Calculated properties

Formula & Symmetry & Functional & Remark & Energy of mixing from WMo2Cr and WV2Cr in the P4mm structure [meV/atom] \\
\hline
Cr1 Mo1 V1 W1 & P4mm & DFT (LDA) & doubtful: it includes the strain energy of another functional's geometry & -43.30 \\